Calculated properties

HfTi4N5 (space group No. 87) by GGA-PBE => conventional cell volume 201.7 Å³, number of atoms in the cell 20
SrFCl (space group No. 194) by SevenNet-l3i5 (machine-learned potential) => conventional cell volume 129.6 Å³, number of atoms in the cell 6
ZrTe2 (space group No. 164) by PBE+D3(BJ) => conventional cell volume (Z = 1) 84.20 Å³
Mn3SnC (space group Pm-3m) by r²SCAN => conventional cell volume (Z = 1) 68.50 Å³, volume per atom 13.70 Å³
ZnIn2ZrS4 (space group P2/m) by r2SCAN+rVV10 => conventional cell volume 174.8 Å³, number of formula units Z 1, volume per atom 21.85 Å³
BiTaSe2 (space group No. 187) by r²SCAN => conventional cell volume (4 atoms) 97.08 Å³
La2Ag12Al5 (space group No. 166) by r²SCAN => conventional cell volume (hexagonal axes, 57 atoms) 1084 Å³
GaAlN2 (space group No. 156) by GGA-PBEsol => conventional cell volume (4 atoms) 43.68 Å³, volume per atom 10.92 Å³
PtGe2 (space group Cmce) by GGA-PBEsol => conventional cell volume (Z = 8) 414.8 Å³
LaPSe4 (space group No. 11) by rev-vdW-DF2 => conventional cell volume (Z = 2) 340.4 Å³
Hg2ZnS2Se (space group No. 107) by OFR2 => conventional cell volume 243.2 Å³, number of formula units Z 2
Li3BaMg (space group Cmcm) by r2SCAN+rVV10 => conventional cell volume (20 atoms) 597.4 Å³
TiZr3Pt4 (space group No. 47) by vdW-DF3-opt2 => conventional cell volume 143.3 Å³, number of formula units Z 1, volume per atom 17.91 Å³
ZrAgGe2 (space group No. 129) by r²SCAN => conventional cell volume (8 atoms) 144.5 Å³
HgAs2O6 (space group No. 162) by GGA-PBEsol => conventional cell volume 104.5 Å³, number of atoms in the cell 9
KGeSiH (space group No. 186) by r²SCAN => conventional cell volume (Z = 2) 167.4 Å³
Al3NPAs (space group P3m1) by CAM-B3LYP => conventional cell volume (Z = 2) 209.7 Å³, volume per atom 17.47 Å³
Lu2S3 (space group No. 62) by r²SCAN => conventional cell volume 406.2 Å³, number of formula units Z 4
Cs3Cd2Br7 (space group I4/mmm) by r2SCAN+rVV10 => conventional cell volume (Z = 2) 860.2 Å³
ε-Ti2N (space group No. 136) by r²SCAN => conventional cell volume 73.98 Å³, number of formula units Z 2, volume per atom 12.33 Å³
Mg4Nb2O9 (space group No. 176) by GGA-PBEsol => conventional cell volume 331.8 Å³, number of formula units Z 2
Hf4C2NCl2 (space group No. 164) by r2SCAN+D4 => conventional cell volume (Z = 1) 136.2 Å³
BaZrSi2O7 (space group No. 14) by r²SCAN => conventional cell volume 619.1 Å³, number of formula units Z 4
CsKSe (space group No. 166) by rMS-RPBEl => conventional cell volume (hexagonal axes, Z = 6) 866.3 Å³, volume per atom 48.13 Å³
vacancy-ordered double perovskite Cs2SnI6 by HSE06+D3 => conventional cell volume 1507 Å³, number of formula units Z 4, volume per atom 41.86 Å³
B2 YIr by HSE06+D3 => conventional cell volume (2 atoms) 37.78 Å³, volume per atom 18.89 Å³
Ru2PtNi (space group No. 123) by SevenNet-l3i5 (machine-learned potential) => conventional cell volume 54.81 Å³, number of formula units Z 1
Tl2V2Br5F (space group No. 2) by r2SCAN+U+rVV10 => conventional cell volume 536.8 Å³, number of formula units Z 2
Y2Pt4ZnSi3 (space group No. 115) by r²SCAN => conventional cell volume 173.6 Å³, number of atoms in the cell 10
BiTaO4 (space group No. 36) by vdW-DF => conventional cell volume (24 atoms) 353.2 Å³, volume per atom 14.72 Å³
In2MnNi (space group P4/mmm) by PET-OMat-S (machine-learned potential) => conventional cell volume 66.37 Å³, number of formula units Z 1
Au2AlBSe4 (space group No. 82) by GGA-PBEsol => conventional cell volume (Z = 2) 337.6 Å³, volume per atom 21.10 Å³